| crystal | space group | functional | result |
|---|---|---|---|
| AlB2-type yttrium disilicide | - | DFT (PBEsol) | volume of the conventional unit cell (Z = 1) 55.84 Å³ |
| Cu8Al | #12 | PET-OMat-S (machine-learned potential) | unit cell volume 217.0 Å³; number of atoms in the cell 18 |
| La5GaBi2 | #55 | r²SCAN+rVV10 | unit cell volume 534.7 Å³; number of atoms in the cell 16 |
| Ga2AlAs2Sb | #156 | DFT (PBEsol) | conventional cell volume (12 atoms) 297.2 Å³ |
| Y2GeSb | #63 | r²SCAN+rVV10 | volume of the conventional unit cell 417.9 Å³; number of atoms in the cell 16; volume per atom 26.12 Å³ |
| Zr3S | #167 | DFT (PBE) | unit cell volume (hexagonal axes) 524.4 Å³; number of formula units Z 6 |
| SrLaAg2Sb2 | #164 | SevenNet-l3i5 (machine-learned potential) | cell volume V 170.5 Å³; number of atoms in the cell 6; volume per atom 28.42 Å³ |
| CdPTe3 | #12 | PBE+D3(BJ) | unit-cell volume 595.0 Å³; number of atoms in the cell 20 |